First-principles data

Within r2SCAN meta-GGA, ZrCo$_2$SiB in I4mm is found to have a plasma frequency ω$_p$ of 4.38 eV, an rms Fermi velocity ⟨v_F²⟩^(1/2) of 4.12 ×10⁵ m/s, a ρ$_0$ × λ of 12.3 ×10⁻¹⁶ Ω m², a smallest intraband plasma frequency of 3.65 eV, a ħω_p (max) of 5.56 eV and a ρ$_{0λ}$ along the best axis of 8.77 ×10⁻¹⁶ Ω m².
Pt$_2$Ag$_2$Au$_5$ in P$\bar{1}$ was studied in r2SCAN meta-GGA, where its plasma frequency ω$_p$ equals 6.28 eV, its rms Fermi velocity ⟨v_F²⟩^(1/2) equals 8.61 ×10⁵ m/s, its ρ$_0$ × λ equals 11.1 ×10⁻¹⁶ Ω m², its smallest intraband plasma frequency equals 5.85 eV, its ħω_p (max) equals 6.51 eV and its ρ$_{0λ}$ along the best axis equals 10.2 ×10⁻¹⁶ Ω m².
YAu$_7$Zn$_5$ in Imm2 was studied in r2SCAN meta-GGA, where its plasma frequency ω$_p$ equals 4.98 eV, its rms Fermi velocity ⟨v_F²⟩^(1/2) equals 7.10 ×10⁵ m/s, its ρ$_0$ × λ equals 14.9 ×10⁻¹⁶ Ω m², its smallest intraband plasma frequency equals 4.69 eV, its ħω_p (max) equals 5.19 eV and its ρ$_{0λ}$ along the best axis equals 14.4 ×10⁻¹⁶ Ω m².
Ba$_2$SbTe$_5$ in I4mm was studied in r2SCAN+rVV10, where its plasma frequency ω$_p$ equals 4.24 eV, its rms Fermi velocity ⟨v_F²⟩^(1/2) equals 10.2 ×10⁵ m/s, its ρ$_0$ × λ equals 30.3 ×10⁻¹⁶ Ω m², its smallest intraband plasma frequency equals 1.25 eV, its ħω_p (max) equals 5.12 eV and its ρ$_{0λ}$ along the best axis equals 21.0 ×10⁻¹⁶ Ω m².
YZr2N3 in P-3m1 was studied in r2SCAN meta-GGA, where its plasma frequency ω$_p$ equals 6.07 eV, its rms Fermi velocity ⟨v_F²⟩^(1/2) equals 8.21 ×10⁵ m/s, its ρ$_0$ × λ equals 11.5 ×10⁻¹⁶ Ω m², its smallest intraband plasma frequency equals 5.39 eV, its ħω_p (max) equals 6.38 eV and its ρ$_{0λ}$ along the best axis equals 10.3 ×10⁻¹⁶ Ω m².
Within r2SCAN meta-GGA, La$_2$Ni$_4$AuGe$_3$ in P$\bar{4}$m2 is found to have a plasma frequency ω$_p$ of 3.93 eV, an rms Fermi velocity ⟨v_F²⟩^(1/2) of 3.71 ×10⁵ m/s, a ρ$_0$ × λ of 12.8 ×10⁻¹⁶ Ω m², a smallest intraband plasma frequency of 2.61 eV, a ħω_p (max) of 4.45 eV and a ρ$_{0λ}$ along the best axis of 10.2 ×10⁻¹⁶ Ω m².
LaY$_3$Ag$_4$ in P4/mmm was studied in r2SCAN meta-GGA, where its plasma frequency ω$_p$ equals 4.24 eV, its rms Fermi velocity ⟨v_F²⟩^(1/2) equals 5.26 ×10⁵ m/s, its ρ$_0$ × λ equals 15.2 ×10⁻¹⁶ Ω m², its smallest intraband plasma frequency equals 4.20 eV, its ħω_p (max) equals 4.32 eV and its ρ$_{0λ}$ along the best axis equals 15.1 ×10⁻¹⁶ Ω m².
YAu2Sn2 in P21/m was studied in r2SCAN meta-GGA, where its plasma frequency ω$_p$ equals 3.69 eV, its rms Fermi velocity ⟨v_F²⟩^(1/2) equals 6.60 ×10⁵ m/s, its ρ$_0$ × λ equals 25.8 ×10⁻¹⁶ Ω m², its smallest intraband plasma frequency equals 2.35 eV, its ħω_p (max) equals 4.83 eV and its ρ$_{0λ}$ along the best axis equals 15.6 ×10⁻¹⁶ Ω m².
Sc$_6$ZnGa$_5$ in Cmmm was studied in r2SCAN meta-GGA, where its plasma frequency ω$_p$ equals 3.26 eV, its rms Fermi velocity ⟨v_F²⟩^(1/2) equals 4.29 ×10⁵ m/s, its ρ$_0$ × λ equals 22.4 ×10⁻¹⁶ Ω m², its smallest intraband plasma frequency equals 2.95 eV, its ħω_p (max) equals 3.40 eV and its ρ$_{0λ}$ along the best axis equals 21.1 ×10⁻¹⁶ Ω m².
Within r2SCAN meta-GGA, Mg$_3$Ga$_2$ in R$\bar{3}$c is found to have a plasma frequency ω$_p$ of 6.71 eV, an rms Fermi velocity ⟨v_F²⟩^(1/2) of 10.2 ×10⁵ m/s, a ρ$_0$ × λ of 11.8 ×10⁻¹⁶ Ω m², a smallest intraband plasma frequency of 5.29 eV, a ħω_p (max) of 8.89 eV and a ρ$_{0λ}$ along the best axis of 7.57 ×10⁻¹⁶ Ω m².
CaLa$_3$Ru in Pm$\bar{3}$m was studied in r2SCAN meta-GGA, where its plasma frequency ω$_p$ equals 2.88 eV, its rms Fermi velocity ⟨v_F²⟩^(1/2) equals 3.82 ×10⁵ m/s and its ρ$_0$ × λ equals 24.5 ×10⁻¹⁶ Ω m².
PtIr$_5$S$_8$ in F$\bar{4}$3m was studied in r2SCAN meta-GGA, where its plasma frequency ω$_p$ equals 2.91 eV, its rms Fermi velocity ⟨v_F²⟩^(1/2) equals 3.03 ×10⁵ m/s and its ρ$_0$ × λ equals 19.4 ×10⁻¹⁶ Ω m².
Within r2SCAN+rVV10, BaYb2Sb2 in P-3m1 is found to have a plasma frequency ω$_p$ of 0.85 eV, an rms Fermi velocity ⟨v_F²⟩^(1/2) of 1.31 ×10⁵ m/s, a ρ$_0$ × λ of 171 ×10⁻¹⁶ Ω m², a smallest intraband plasma frequency of 0.70 eV, a ħω_p (max) of 0.92 eV and a ρ$_{0λ}$ along the best axis of 148 ×10⁻¹⁶ Ω m².
LiPaZrSe4 in Imma was studied in r2SCAN+rVV10, where its plasma frequency ω$_p$ equals 1.28 eV, its rms Fermi velocity ⟨v_F²⟩^(1/2) equals 2.00 ×10⁵ m/s, its ρ$_0$ × λ equals 65.2 ×10⁻¹⁶ Ω m², its smallest intraband plasma frequency equals 0.82 eV, its ħω_p (max) equals 1.87 eV and its ρ$_{0λ}$ along the best axis equals 33.8 ×10⁻¹⁶ Ω m².
Within r2SCAN meta-GGA, CaCdPb in P$\bar{6}$2m is found to have a plasma frequency ω$_p$ of 2.09 eV, an rms Fermi velocity ⟨v_F²⟩^(1/2) of 5.01 ×10⁵ m/s, a ρ$_0$ × λ of 58.6 ×10⁻¹⁶ Ω m², a smallest intraband plasma frequency of 1.95 eV, a ħω_p (max) of 2.16 eV and a ρ$_{0λ}$ along the best axis of 54.7 ×10⁻¹⁶ Ω m².
Within r2SCAN+U, Ba$_3$Fe$_2$AlO$_9$ in P$\bar{3}$m1 is found to have a plasma frequency ω$_p$ of 2.02 eV, an rms Fermi velocity ⟨v_F²⟩^(1/2) of 2.21 ×10⁵ m/s, a ρ$_0$ × λ of 29.4 ×10⁻¹⁶ Ω m², a smallest intraband plasma frequency of 1.85 eV, a ħω_p (max) of 2.10 eV and a ρ$_{0λ}$ along the best axis of 27.0 ×10⁻¹⁶ Ω m².
Within r2SCAN meta-GGA, HfRu$_4$Sn$_3$ in I4/mmm is found to have a plasma frequency ω$_p$ of 2.47 eV, an rms Fermi velocity ⟨v_F²⟩^(1/2) of 4.16 ×10⁵ m/s, a ρ$_0$ × λ of 43.6 ×10⁻¹⁶ Ω m², a smallest intraband plasma frequency of 2.08 eV, a ħω_p (max) of 2.65 eV and a ρ$_{0λ}$ along the best axis of 40.3 ×10⁻¹⁶ Ω m².
Within r2SCAN meta-GGA, Ca$_2$IrCu$_3$Ge$_4$ in P$\bar{4}$m2 is found to have a plasma frequency ω$_p$ of 5.11 eV, an rms Fermi velocity ⟨v_F²⟩^(1/2) of 6.77 ×10⁵ m/s, a ρ$_0$ × λ of 13.5 ×10⁻¹⁶ Ω m², a smallest intraband plasma frequency of 3.14 eV, a ħω_p (max) of 5.85 eV and a ρ$_{0λ}$ along the best axis of 10.3 ×10⁻¹⁶ Ω m².
Pt2ZnAl2 in P-3m1 was studied in r2SCAN meta-GGA, where its plasma frequency ω$_p$ equals 6.61 eV, its rms Fermi velocity ⟨v_F²⟩^(1/2) equals 9.61 ×10⁵ m/s, its ρ$_0$ × λ equals 11.2 ×10⁻¹⁶ Ω m², its smallest intraband plasma frequency equals 5.50 eV, its ħω_p (max) equals 7.09 eV and its ρ$_{0λ}$ along the best axis equals 9.82 ×10⁻¹⁶ Ω m².
Pt2RhSi in Fmmm was studied in r2SCAN meta-GGA, where its plasma frequency ω$_p$ equals 3.32 eV, its rms Fermi velocity ⟨v_F²⟩^(1/2) equals 2.82 ×10⁵ m/s, its ρ$_0$ × λ equals 13.6 ×10⁻¹⁶ Ω m², its smallest intraband plasma frequency equals 2.99 eV, its ħω_p (max) equals 3.51 eV and its ρ$_{0λ}$ along the best axis equals 12.0 ×10⁻¹⁶ Ω m².
Within r2SCAN meta-GGA, MgAgGa in P$\bar{6}$m2 is found to have a plasma frequency ω$_p$ of 7.07 eV, an rms Fermi velocity ⟨v_F²⟩^(1/2) of 11.0 ×10⁵ m/s, a ρ$_0$ × λ of 11.4 ×10⁻¹⁶ Ω m², a smallest intraband plasma frequency of 6.67 eV, a ħω_p (max) of 7.81 eV and a ρ$_{0λ}$ along the best axis of 9.45 ×10⁻¹⁶ Ω m².
ScZrPt$_2$Zn$_2$ in P$\bar{3}$m1 was studied in r2SCAN meta-GGA, where its plasma frequency ω$_p$ equals 4.70 eV, its rms Fermi velocity ⟨v_F²⟩^(1/2) equals 5.29 ×10⁵ m/s, its ρ$_0$ × λ equals 12.6 ×10⁻¹⁶ Ω m², its smallest intraband plasma frequency equals 4.62 eV, its ħω_p (max) equals 4.85 eV and its ρ$_{0λ}$ along the best axis equals 12.1 ×10⁻¹⁶ Ω m².
LaY$_2$ScO in P4/mmm was studied in r2SCAN meta-GGA, where its plasma frequency ω$_p$ equals 2.48 eV, its rms Fermi velocity ⟨v_F²⟩^(1/2) equals 2.53 ×10⁵ m/s, its ρ$_0$ × λ equals 22.3 ×10⁻¹⁶ Ω m², its smallest intraband plasma frequency equals 2.11 eV, its ħω_p (max) equals 2.65 eV and its ρ$_{0λ}$ along the best axis equals 20.0 ×10⁻¹⁶ Ω m².
Within r2SCAN meta-GGA, Ba4AuN in Cmcm is found to have a plasma frequency ω$_p$ of 1.71 eV, an rms Fermi velocity ⟨v_F²⟩^(1/2) of 2.91 ×10⁵ m/s, a ρ$_0$ × λ of 50.5 ×10⁻¹⁶ Ω m², a smallest intraband plasma frequency of 1.53 eV, a ħω_p (max) of 1.99 eV and a ρ$_{0λ}$ along the best axis of 40.6 ×10⁻¹⁶ Ω m².